Calculated properties

Q: What does r2SCAN+U give for SrCuF4 (space group I41/a, No. 88)?
A: The energy above the convex hull is 69 meV/atom and the mass per unit volume is 4.37 g/cm^3.

Q: What does r2SCAN+U give for K2Fe2O(BO3)2 (space group P321)?
A: The energy above the convex hull is 18 meV/atom and the mass per unit volume is 2.82 g/cm^3.

Task: estimate the r2SCAN+U result for Tl2InPuCl6 (space group P21/c).
Answer: energy above the convex hull 41 meV/atom and mass per unit volume 4.98 g/cm^3

Q: What does r2SCAN give for Ba2RuO5 (space group I4mm)?
A: The energy above the convex hull is 106 meV/atom, the cohesive energy is 5.13 eV atom⁻¹ and the mass per unit volume is 5.43 g/cm^3.

Q: What does r2SCAN give for Y5O4F7 (space group Aea2, No. 41)?
A: The energy above the convex hull is 13 meV/atom, the cohesive energy is 6.66 eV atom⁻¹ and the mass per unit volume is 5.14 g/cm^3.

Task: estimate the r2SCAN+U result for MnTaMoO6 (space group P42nm).
Answer: energy above the convex hull 41 meV/atom, mass per unit volume 6.82 g/cm^3 and formation energy per atom including spin-orbit coupling -2.489 eV atom⁻¹

Task: estimate the r2SCAN+rVV10 result for Cs5Se3 (space group I4/m, No. 87).
Answer: energy above the convex hull 2 meV/atom, cohesive energy 2.78 eV atom⁻¹ and mass per unit volume 4.61 g/cm^3

Q: What does r2SCAN+U give for Cs2AcPuO6 (space group Fm-3m)?
A: The energy above the convex hull is 9 meV/atom and the mass per unit volume is 7.44 g/cm^3.

Task: estimate the r2SCAN+rVV10 result for TlBCl4 (space group P-421c, No. 114).
Answer: energy above the convex hull 11 meV/atom, cohesive energy 3.53 eV atom⁻¹, mass per unit volume 3.78 g/cm^3 and formation energy per atom including spin-orbit coupling -1.177 eV atom⁻¹

Task: estimate the r2SCAN+rVV10 result for NpHBr5 (space group C2/c, No. 15).
Answer: energy above the convex hull 30 meV/atom, cohesive energy 3.28 eV atom⁻¹, mass per unit volume 4.92 g/cm^3 and formation energy per atom including spin-orbit coupling -1.181 eV atom⁻¹

Task: estimate the r2SCAN+U result for NaNp4O12 (space group P-1, No. 2).
Answer: energy above the convex hull 28 meV/atom and mass per unit volume 6.98 g/cm^3

Q: What does r2SCAN give for CsVF6 (space group R-3m, No. 166)?
A: The energy above the convex hull is 11 meV/atom, the cohesive energy is 4.43 eV atom⁻¹ and the mass per unit volume is 3.50 g/cm^3.

Task: estimate the r2SCAN result for BaSc2(SeO3)4 (space group P-1).
Answer: energy above the convex hull 0.0 meV/atom, cohesive energy 4.85 eV atom⁻¹ and mass per unit volume 4.05 g/cm^3

Task: estimate the r2SCAN+rVV10 result for Ra3NBr3 (space group C2/m, No. 12).
Answer: energy above the convex hull 30 meV/atom, cohesive energy 3.83 eV atom⁻¹, mass per unit volume 5.81 g/cm^3 and formation energy per atom including spin-orbit coupling -1.788 eV atom⁻¹

Task: estimate the r2SCAN+rVV10 result for AgPI3 (space group P-1, No. 2).
Answer: energy above the convex hull 50 meV/atom, cohesive energy 2.31 eV atom⁻¹, mass per unit volume 4.71 g/cm^3 and formation energy per atom including spin-orbit coupling -0.089 eV atom⁻¹

Task: estimate the r2SCAN+rVV10 result for P4S7 (space group P21/c).
Answer: energy above the convex hull 0.0 meV/atom, cohesive energy 3.47 eV atom⁻¹ and mass per unit volume 2.21 g/cm^3
Experiment gives it a density of 2.19 g/cm³ (monoclinic, 290 K).

Task: estimate the r2SCAN+rVV10 result for ZnRe2O8 (space group P-3m1).
Answer: energy above the convex hull 0.0 meV/atom, cohesive energy 5.42 eV atom⁻¹, mass per unit volume 5.54 g/cm^3 and formation energy per atom including spin-orbit coupling -1.727 eV atom⁻¹
Experiment gives ZnRe2O8 (phase not stated) a density of 5.46 g/cm³.

Q: What does r2SCAN+rVV10 give for Pb3Se2Cl2 (space group C2/m, No. 12)?
A: The energy above the convex hull is 71 meV/atom, the cohesive energy is 3.42 eV atom⁻¹, the mass per unit volume is 6.62 g/cm^3 and the formation energy per atom including spin-orbit coupling is -0.839 eV atom⁻¹.

Task: estimate the r2SCAN result for ErPS4 (space group I41/acd, No. 142) (remark: 4f levels left out).
Answer: energy above the convex hull 11 meV/atom and mass per unit volume 4.02 g/cm^3

Q: What does r2SCAN+rVV10 give for K2SnTa6Br18 (space group R-3, No. 148)?
A: The energy above the convex hull is 0.0 meV/atom, the cohesive energy is 4.20 eV atom⁻¹, the mass per unit volume is 6.13 g/cm^3 and the formation energy per atom including spin-orbit coupling is -1.158 eV atom⁻¹.

Task: estimate the r2SCAN+U+rVV10 result for TlAg2MoCl8 (space group P-1, No. 2).
Answer: energy above the convex hull 18 meV/atom, mass per unit volume 4.49 g/cm^3 and formation energy per atom including spin-orbit coupling -0.907 eV atom⁻¹

Q: What does r2SCAN+rVV10 give for SmSBr (space group Pmmn) (remark: 4f levels left out)?
A: The energy above the convex hull is 48 meV/atom and the mass per unit volume is 4.79 g/cm^3.
In experiments on SmSBr (monoclinic, P21/c), the density is 5.35 g/cm³ (X-ray density).

Task: estimate the r2SCAN+rVV10 result for K2SrInCl5 (space group Cmc21, No. 36).
Answer: energy above the convex hull 100 meV/atom, cohesive energy 3.58 eV atom⁻¹ and mass per unit volume 2.51 g/cm^3

Q: What does r2SCAN+rVV10 give for C4H8I2N4Zn (space group P21/c)?
A: The energy above the convex hull is 192 meV/atom, the cohesive energy is 4.04 eV atom⁻¹, the mass per unit volume is 2.70 g/cm^3 and the formation energy per atom including spin-orbit coupling is -0.184 eV atom⁻¹.